Calculated properties

We ran r2SCAN on tetragonal PtMnSb (space group P42/mmc) and found that its unit cell volume is 123.2 Å³ and its number of formula units Z is 2.
When hexagonal Al2CuAgO4 (space group P-6m2) is calculated with PET-OMAD-S (machine-learned potential), the unit cell volume is 83.54 Å³, the number of atoms in the cell is 8 and the volume per atom is 10.44 Å³.
When trigonal Re2WRb4O12 (space group P-3) is calculated with r2SCAN, the unit cell volume (Z = 2) is 745.6 Å³.
When monoclinic Hf3Lu8Se18 (space group C2) is calculated with r2SCAN+D4, the volume of the unit cell (Z = 4) is 3084 Å³.
When TaWNi2B2 (space group P21/m) is calculated with r2SCAN, the unit cell volume (Z = 2) is 126.1 Å³.
We ran r2SCAN on tetragonal Pd2C (space group I4/mcm) (remark: doubtful) and found that its unit-cell volume (12 atoms) is 148.9 Å³.
When CuHg2GaS4 (space group I-42m) is calculated with HSE06, the volume of the conventional unit cell (Z = 2) is 356.0 Å³ and the volume per atom is 22.25 Å³.
When cubic MnGe (space group P213) is calculated with HSE06 (remark: doubtful), the volume of the unit cell (Z = 4) is 133.7 Å³.
When InGa7Al2As2Sb8 (space group Pm) is calculated with N12, the unit cell volume is 559.9 Å³ and the number of atoms in the cell is 20.
We ran r2SCAN on rhombohedral NiMn3Hf2 (space group R-3m) and found that its volume of the unit cell (hexagonal axes, Z = 3) is 278.5 Å³.
When orthorhombic ZrSi2C3 (space group Imm2) is calculated with PET-OMat-S (machine-learned potential), the unit cell volume is 147.4 Å³ and the number of formula units Z is 2.
When rhombohedral GaScN2 (space group R-3m) is calculated with r2SCAN+rVV10, the unit cell volume (hexagonal axes) is 124.6 Å³ and the number of formula units Z is 3.
We ran r2SCAN on ScHfZr2 (space group R3m) and found that its unit-cell volume (hexagonal axes, Z = 3) is 281.9 Å³.
When ScFe (space group Pmc21) is calculated with r2SCAN, the volume of the conventional unit cell is 823.2 Å³ and the number of atoms in the cell is 48.
When cubic Co2Ta (space group Fd-3m) is calculated with PBE, the volume of the conventional unit cell is 303.2 Å³ and the number of formula units Z is 8.
When tetragonal Zn5SeS4 (space group I-4) is calculated with r2SCAN, the unit cell volume is 403.2 Å³, the number of formula units Z is 2 and the volume per atom is 20.16 Å³.
When cubic Ga4Mn4WCr3Mo4 (space group P-43m) is calculated with SevenNet-l3i5 (machine-learned potential), the volume of the unit cell is 212.4 Å³, the number of atoms in the cell is 16 and the volume per atom is 13.28 Å³.
When monoclinic AlIn3SbAs3 (space group Pm) is calculated with MACE-MPA-0 (machine-learned potential), the unit-cell volume is 235.6 Å³ and the number of formula units Z is 1.
We ran PBEsol on Co11NiZn4C2 (space group I4mm) and found that its unit cell volume (36 atoms) is 375.6 Å³.
When trigonal InSrCsCl6 (space group P312) is calculated with optB88-vdW, the cell volume V is 325.7 Å³ and the number of atoms in the cell is 9.
We ran LDA on trigonal Sc5YN6 (space group P-3m1) and found that its cell volume V (Z = 1) is 136.5 Å³.
When cubic InIrLi2 (space group F-43m) is calculated with PBEsol, the cell volume V is 241.9 Å³ and the number of formula units Z is 4.
When orthorhombic PbMnSb2O8 (space group Cmmm) is calculated with r2SCAN+rVV10, the unit-cell volume (Z = 2) is 298.5 Å³.
We ran r2SCAN on cubic PdMo3 (space group Pm-3n) and found that its unit-cell volume (8 atoms) is 122.9 Å³.